We ran DFT-PBEsol on AgPS [Pnma] and found that its electronic DOS in a window of about ±0.4 eV centered on the Fermi energy is 0.069 states/eV per atom. We ran r2SCAN-L on Ag-site Au in silver tantalum sulfide (AgTaS₃) [Cmcm] (1 in 6) and found that its electronic DOS in a window of about ±0.4 eV centered on the Fermi energy is 0.041 states/eV per atom. We ran optPBE-vdW on WPtRhCo [Ama2] (1 + 1 superlattice) and found that its electronic DOS in a window of about ±0.4 eV centered on the Fermi energy is 0.857 states/eV per atom, its spin polarization near the Fermi level is -10.82 % and its highest spin moment of any atom is 0.817 Bohr magnetons. When a neutral V-on-W antisite in VW4O12 [I4/mmm] (34-atom cell) is calculated with DFT-PBEsol, the electronic DOS in a window of about ±0.4 eV centered on the Fermi energy is 0.294 states/eV per atom, the spin polarization near the Fermi level is 29.06 %, the total magnetization of the cell is 5.2 Bohr magnetons and the highest spin moment of any atom is 1.779 Bohr magnetons. When Se-site I in Cu₂PSe₄ [I-42m] (1 in 20) is calculated with hybrid DFT (HSE06), the electronic DOS in a window of about ±0.4 eV centered on the Fermi energy is 0.537 states/eV per atom. When a neutral Cu vacancy (next to 10 Cu and 2 Sn) in Cu₈Sn intermetallic [I4/mmm] (27-atom cell) is calculated with hybrid DFT (HSE06), the electronic DOS in a window of about ±0.4 eV centered on the Fermi energy is 0.226 states/eV per atom. When Fe-site Os in iron aluminum silicide (FeAl₃Si₂) [Pbcn] (1 in 4) is calculated with HLE17, the electronic DOS in a window of about ±0.4 eV centered on the Fermi energy is 0.246 states/eV per atom. When La₃Ag₂NiGa₂Sn [Amm2] is calculated with DFT (r2SCAN), the electronic DOS in a window of about ±0.4 eV centered on the Fermi energy is 0.611 states/eV per atom. We ran TM on YCoNi3Sn6 [Cm] (-3% biaxial strain in the (001) plane, other dimensions held) and found that its electronic DOS in a window of about ±0.4 eV centered on the Fermi energy is 0.521 states/eV per atom. We ran r2SCAN+D3(BJ) on CaLa₂Zn₃ intermetallic [P4/mmm] and found that its electronic DOS in a window of about ±0.4 eV centered on the Fermi energy is 0.760 states/eV per atom. When a neutral Hf vacancy (site 1 of 3) in Hf6NbC7 [R-3m] (42-atom cell) is calculated with OFR2, the electronic DOS in a window of about ±0.4 eV centered on the Fermi energy is 0.207 states/eV per atom. We ran r2SCAN+D3(BJ) on Al-site Ge (next to 8 Al and 4 Cu) in CuAl₄ intermetallic [I4/mmm] (12.5% Ge) and found that its electronic DOS in a window of about ±0.4 eV centered on the Fermi energy is 0.326 states/eV per atom. When Ba-site Sr in sodium barium niobium oxide (NaBaNb₂O₆) [P4/mmm] (16.7% Sr) is calculated with DFT (r2SCAN), the electronic DOS in a window of about ±0.4 eV centered on the Fermi energy is 0.169 states/eV per atom. We ran DFT (LDA) on CoMn intermetallic [P-3m1] and found that its electronic DOS in a window of about ±0.4 eV centered on the Fermi energy is 1.533 states/eV per atom, its spin polarization near the Fermi level is 7.17 % and its highest spin moment of any atom is 2.186 Bohr magnetons. We ran hybrid DFT (HSE06) on Au-site Pt (next to 10 Au and 2 Ni) in NiAu₇ intermetallic [Fm-3m] (1 in 28) (remark: doubtful) and found that its electronic DOS in a window of about ±0.4 eV centered on the Fermi energy is 0.299 states/eV per atom. When filled skutterudite BaFe₄Sb₁₂ is calculated with HISS, the electronic DOS in a window of about ±0.4 eV centered on the Fermi energy is 0.265 states/eV per atom, the spin polarization near the Fermi level is 41.94 % and the highest spin moment of any atom is 2.097 Bohr magnetons. We ran DFT (r2SCAN) on tungsten silicide (W₅Si₃) [I4/mcm] (+1.6% biaxial strain in the (110) plane, other dimensions held) and found that its electronic DOS in a window of about ±0.4 eV centered on the Fermi energy is 0.565 states/eV per atom and its half-trace of the in-plane stress tensor (compression negative) is 9.717 GPa. We ran r2SCAN+rVV10 on Ge₅Sn₃C₆ [Cm] and found that its electronic DOS in a window of about ±0.4 eV centered on the Fermi energy is 0.209 states/eV per atom. We ran DFT-PBEsol on Pd-site Ag (12-fold site) in Pd₅Al₂ intermetallic [C2/c] (1 in 20) and found that its electronic DOS in a window of about ±0.4 eV centered on the Fermi energy is 0.350 states/eV per atom. When GdNi4As2 [P42/mnm] is calculated with DFT (r2SCAN), the electronic DOS in a window of about ±0.4 eV centered on the Fermi energy is 0.758 states/eV per atom, the spin polarization near the Fermi level is -6.73 % and the highest spin moment of any atom is 7.069 Bohr magnetons. When hafnium tungsten vanadium carbide (Hf₂W₃VC₆) [P3m1] is calculated with r2SCAN+SOC, the electronic DOS in a window of about ±0.4 eV centered on the Fermi energy is 0.387 states/eV per atom. We ran OFR2 on Sr₂Mg₂SiSn [P2₁/m] (on the lattice of Sr2Mg2SiGe) and found that its electronic DOS in a window of about ±0.4 eV centered on the Fermi energy is 0.164 states/eV per atom. We ran DFT (r2SCAN) on silver tin bismuth antimonide (Ag₁₂Sn₂BiSb) [I4/mmm] and found that its electronic DOS in a window of about ±0.4 eV centered on the Fermi energy is 0.275 states/eV per atom. We ran DFT (LDA) on Pt₂TeSeS₂ [P3m1] (2 + 2 superlattice) and found that its electronic DOS in a window of about ±0.4 eV centered on the Fermi energy is 0.263 states/eV per atom.